DFT results

ordered Si<sub>2.5</sub>Ge<sub>0.5</sub>N<sub>4</sub> in Pm, -2.4% biaxial strain in the (100) plane, other dimensions held by AM05 → hole effective mass (harmonic mean over directions) 1.039 m₀
NaSrCu2P2 in Pnnm by DFT (r2SCAN) → magnetic moment per atom 0.0 μB per atom